First-principles data

r2SCAN gives LaMgZn [P-62m, hexagonal] a Mg–Zn nearest-neighbor distance of 2.91 Å and a La–Zn nearest-neighbor distance of 3.14 Å.

r2SCAN predicts that La2PtAl3 [P63/mmc, hexagonal] has a ρλ figure of merit along the worst transport axis of 22.7 ×10⁻¹⁶ Ω m².

DD-RSH-CAM predicts that the point defect H_i in ordered SrSe0.2S0.8 [C2/m, monoclinic] has a transition level ε(+/-) measured from the VBM of 2.59 eV and a transition level ε(+/-) measured down from the CBM of 1.48 eV.

r²SCAN with HSE06 band edges predicts that the PdCu/CdSe(0001) interface (remark: this method failed its lab check) has an n-type Schottky barrier of 0.43 eV and a p-type Schottky barrier of 0.98 eV.

r²SCAN+rVV10 gives CrTiTe4 [C2/m, monoclinic] a density of states at the Fermi level of 0.35 per eV per atom.

PBEsol predicts that Pt6Ag2Zn [Fmmm] has a density of states within about 0.4 eV of the Fermi energy of 0.894 states/eV per atom.

r²SCAN+rVV10 predicts that C8H16Au2N8Ni [C2/m, monoclinic] has a nickel site moment of 1.61 μB.

r2SCAN gives RhAu3Cu4(100) surface [C2/m, monoclinic] (8.0 Å film) a workfunction of 4.8 eV.

r2SCAN predicts that the Sc/AlP(110) interface has an interface energy of -1.42 J m-2.

r²SCAN+rVV10 predicts that a dilute Ru solute in hexagonal Sb2Te [P-3m1] (remark: it replaces Sb; with a chemical potential of 0.0 eV for the replaced atom) has a dissolution energy from the elemental solute of 0.14 eV.

GLLB-SC predicts that ScAgSe2 [P-3m1] has a calculated E_gap of 1.5 eV.

PBEsol gives Sr2CaO3 [P-3m1] a highest zone-center phonon frequency of the computed cell of 466.3 cm⁻¹.

r²SCAN with the coupling to phonons predicts that La2Pt [R-3m, rhombohedral] has a r2SCAN Sommerfeld coefficient of 14.24 mJ/(mol K²).

r2SCAN gives NbFeRuPt [Pmmm, orthorhombic] a stiffness matrix element C44 of 151 GPa, a stiffness matrix element C55 of 137 GPa and a stiffness matrix element C66 of 141 GPa.

r²SCAN+rVV10 with HSE06 band edges predicts that the point defect H_i in Cs2LiScCl6 [R-3m, rhombohedral] has a zero-phonon energy for hole capture at a centre of charge -1 of 3.42 eV, a reorganisation energy λ for hole capture by a centre of charge -1 of 1.36 eV, an average phonon energy for hole capture in charge state -1 of 64 meV, a lower-bound estimate of the Huang–Rhys parameter S for hole trapping in charge state -1 of 21.3, a classical hole capture barrier from the configuration coordinate diagram (initial charge -1) of 0.78 eV and an emission maximum assuming radiative hole capture by a center of charge -1 of 2.06 eV.

r²SCAN+rVV10 predicts that C13H12O3 [P21] has a m*h,a of 1.2 m₀, a hole effective mass along b of 15 m₀ and a mh* (⊥ ab plane) of 50 m₀.